YSc5Cu6 [Immm] / r²SCAN / electron occupation of the 4d subshell per yttrium atom: 2.5 / band center ε_4d − E<sub>F</sub> of occupied Y states: -2.07 eV / electron occupation of the 3d subshell per scandium atom: 1.9 / band center ε_3d − E<sub>F</sub> of occupied Sc states: -1.87 eV / electron occupation of the 3d subshell per copper atom: 9.7 / band center ε_3d − E<sub>F</sub> of occupied Cu states: -3.33 eV
NbPdGa [P63/mmc] / r²SCAN / electron occupation of the 4d subshell per niobium atom: 4.2 / band center ε_4d − E<sub>F</sub> of occupied Nb states: -2.55 eV / electron occupation of the 4d subshell per palladium atom: 9.1 / band center ε_4d − E<sub>F</sub> of occupied Pd states: -4.08 eV / electron occupation of the 4s subshell per gallium atom: 1.1 / band center ε_4s − E<sub>F</sub> of occupied Ga states: -7.35 eV